Task: estimate the r²SCAN result for SrPd2InGa (P4/nmm).
Answer: V/N 21.4 Å3/atom

Q: What does r²SCAN give for BaPdO2 (Cmcm)?
A: The ⟨q_Bader⟩(Ba) is 1.58 e, the ⟨q_Bader⟩(Pd) is 0.67 e and the ⟨q_Bader⟩(O) is -1.12 e.

Q: What does BLYP give for CsInBiH (P3m1) (+1% biaxial strain in the (0001) plane)?
A: The strain-induced change in total energy is 0.946 meV atom⁻¹ and the half-trace of the in-plane stress tensor (compression negative) is 0.402 GPa.

Q: What does r²SCAN give for Ba3Cu2Fe2O5Se2 (I4/mmm)?
A: The modulus of rigidity (G) is 46.6 GPa, the elastic modulus is 120 GPa, the Poisson's ratio ν is 0.28, the D_calc is 6.40 g cm⁻³, the bulk modulus under hydrostatic loading is 90.2 GPa and the universal elastic anisotropy index is 0.42.

Task: estimate the r²SCAN result for Ba2CuAmO6 (I4/mmm).
Answer: V/N 14.4 Å3/atom

Task: estimate the r²SCAN result for Mn3GeC (I4/mcm).
Answer: one-dimensional rms displacement of Mn atoms at 298 K 0.067 angstrom, one-dimensional rms displacement of Ge atoms at 298 K 0.072 angstrom and one-dimensional rms displacement of C atoms at 298 K 0.069 angstrom

Q: What does r²SCAN give for Na3WO4Cl (P4/nmm)?
A: The static k value is 5.7.

Task: estimate the r²SCAN result for largely disordered BeNb on amorphous HfSiO4 (remark: a learned potential made the glass).
Answer: workfunction of the detached gate metal 3.890 eV and work of separation with slabs frozen at the interface geometry 2.500 J/m²

Q: What does r²SCAN+U give for MgMnO(PO4) (Cc) (at 300 K)?
A: The single-grain lattice thermal conductivity κl (a axis, 100 nm grain) is 3.1 W m-1 K-1, the lattice contribution to the thermal conductivity along b within one grain of size 100 nm is 3.4 W m-1 K-1 and the lattice thermal conductivity κL of an individual 100 nm crystallite along the c axis is 3.4 W m-1 K-1.

Task: estimate the r²SCAN+rVV10 with HSE06 band edges result for orthorhombic Li2PdO2(001) with a monoclinic ZrO2(11-1) overlayer.
Answer: valence band offset ΔEv (positive if lower in Li2PdO2) -1.29 eV and conduction band offset ΔEc (positive if lower in Li2PdO2) 0.662 eV

Q: What does r²SCAN give for Nb2V3Ga (P63/mmc)?
A: The ħω_p is 3.66 eV, the vF,rms is 2.72 ×10⁵ m/s and the ρλ is 10.9 ×10⁻¹⁶ Ω m².

Q: What does HSE give for a N substitutional on O (N_{O}) in Cd2BeO3 (Cmc2_1) (site 8b, x/a = 0.14, y/b = 0.19, z/c = 0.55)?
A: The E(+1/0) - E_VBM is 0.78 eV, the donor ionization energy (+1/0) is 1.37 eV, the acceptor ionization energy (0/-1) is 1.57 eV and the E_CBM - E(0/-1) is 0.58 eV.

Q: What does r²SCAN+rVV10 with HSE06 band edges give for a film of cubic NbN(100) on tetragonal MgSb2O6(001), lattice match 2 (remark: this method failed a lab check: a barrier's change between two metals on one substrate)?
A: The n-type SBH is 0.263 eV and the p-type SBH is 3.01 eV.

Q: What does r²SCAN give for Ca2ZrPt3Ge4 (P-4m2)?
A: The Zr 4d orbital occupancy per atom is 3.1, the occupied Zr 4d band center relative to the Fermi level is -2.13 eV, the Pt 5d orbital occupancy per atom is 9.0, the occupied Pt 5d band center relative to the Fermi level is -3.79 eV, the Ge 4s orbital occupancy per atom is 1.5 and the occupied Ge 4s band center relative to the Fermi level is -8.78 eV.

Task: estimate the r²SCAN with HSE06 band edges result for a vacant O site (Va_{O}) in Ca2ScSbO6 (P2_1/c) (site 4e, (x, y, z) = (0.36, 0.21, 0.05), μ limit with the lowest defect E_form) (remark: further charges may be stable).
Answer: formation energy (charge +2, Fermi level at VBM) -3.72 eV, formation energy (charge +1, Fermi level at VBM) -0.93 eV and formation energy (charge 0, Fermi level at VBM) 1.93 eV

Task: estimate the r²SCAN shifted to the HSE06 gap with spin–orbit coupling result for BiSbOS2 (P4/nmm).
Answer: direct optical absorption onset E_onset at 10 μm⁻¹ 0.75 eV, α at 589 nm (direct transitions only) 59 per μm and theoretical maximum power conversion efficiency of a 0.5 μm thick solar cell from direct absorption 7.3 %